[r²SCAN] CaAsN [P21/m]: unit cell volume = 110.7 Å³, number of formula units Z = 2
[r²SCAN] TlScTe2 [R-3m]: unit cell volume (hexagonal axes, Z = 3) = 382.6 Å³
[r²SCAN] SmNpO4 [R-3m]: unit cell volume (hexagonal axes, Z = 3) = 236.7 Å³
[r²SCAN] Ca2ZrBiO6 [P21/c]: unit cell volume (Z = 2) = 274.2 Å³
[DFT-LDA] ScCu2InO4 [P-3m1]: unit cell volume (8 atoms) = 101.0 Å³
[r²SCAN] Ni6In2C [P4/mmm]: unit cell volume = 107.4 Å³, number of atoms in the cell = 9, volume per atom = 11.93 Å³
[GGA-PBEsol] Mg3HgS2Te2 [P3m1]: unit cell volume = 223.7 Å³, number of formula units Z = 1
[r²SCAN] Ga3Al2N5 [Imm2]: unit cell volume = 219.8 Å³, number of formula units Z = 2
[GGA-PBEsol] Zr2Au3In3 [Amm2]: unit cell volume (Z = 2) = 313.1 Å³, volume per atom = 19.57 Å³
[r²SCAN] WRu [Pm-3m]: unit cell volume (2 atoms) = 30.05 Å³, volume per atom = 15.03 Å³
[HSE] Cu2ZnSiTe2S2 [C2]: unit cell volume (Z = 2) = 360.2 Å³
[r2SCAN+D3(BJ)-ATM+SOC] Ne [Fm-3m]: unit cell volume (4 atoms) = 69.38 Å³
[GGA-PBEsol] Si2GeSn [P3m1]: unit cell volume = 95.38 Å³, number of formula units Z = 1
[r2SCAN+rVV10] Y3InTe2 [C2/m]: unit cell volume = 707.3 Å³, number of formula units Z = 4
[r²SCAN] MgNiP [F-43m]: unit cell volume (12 atoms) = 172.0 Å³
[SCAN] CdZnSSe [P63mc]: unit cell volume = 190.1 Å³, number of formula units Z = 2